Simulation summary

formula & space group & measured & functional & ΔE$_{hull}$ [meV/atom] & energy of cohesion [eV/atom] & ρ [g/cm3] & formation energy with SOC [eV/atom] \\
\hline
HfO$_{2}$ & C2/m & HfO2 (monoclinic, P21/c): cohesive energy = 7.81 eV per atom (atomization enthalpy at 298 K, thermochemical cycle); HfO2 (phase not stated): formation enthalpy = -1110 kJ/mol; HfO2 (tetragonal, P42/nmc): density = 10 g/cm³ (high-temperature form) & r2SCAN meta-GGA & 121 & 7.70 & 8.03 & -3.677 \\